Calculated properties

| formula | symmetry | theory | result |
|---|---|---|---|
| trigonal Cs₂LiRuCl₆ | P-3m1, #164 | r2SCAN+rVV10 | spacing between the uppermost valence band and the next one of like spin 0.00 eV |
| Rb2NbBr4Cl2 | I4/mmm | r2SCAN+rVV10 | spacing between the uppermost valence band and the next one of like spin 1.53 eV |
| Tl2NpF6 | Cmcm | DFT (r2SCAN) | spacing between the uppermost valence band and the next one of like spin 0.16 eV |
| tetragonal KNaCmTaO₅ | P4/nmm, #129 | DFT (r2SCAN) | spacing between the uppermost valence band and the next one of like spin 0.67 eV |
| trigonal CaSnVF₆ | P-31c, #163 | r2SCAN+U | spacing between the uppermost valence band and the next one of like spin 0.00 eV; energy separation between the spin-up and spin-down valence-band maxima 2.38 eV |
| trigonal CsRbWF₆ | P-31c, #163 | r2SCAN+U | spacing between the uppermost valence band and the next one of like spin 0.00 eV |
| trigonal DyFe₃(BO₃)₄ | P3₁21, #152 | r2SCAN+U | spacing between the uppermost valence band and the next one of like spin 0.00 eV |
| AlCrF6 | P-31c | r2SCAN+U | spacing between the uppermost valence band and the next one of like spin 0.01 eV |
| hexagonal FrCoCl₃ | P6₃/mmc, #194 | r2SCAN+U+rVV10 | spacing between the uppermost valence band and the next one of like spin 0.00 eV |
| triclinic AgTiO₃ | P-1, #2 | DFT (r2SCAN) | spacing between the uppermost valence band and the next one of like spin 0.07 eV |
| Zn2Co3O8 | P63mc | r2SCAN+U | spacing between the uppermost valence band and the next one of like spin 0.00 eV |
| Cs2AgSrF6 | I4/mmm | DFT (r2SCAN) | spacing between the uppermost valence band and the next one of like spin 0.37 eV |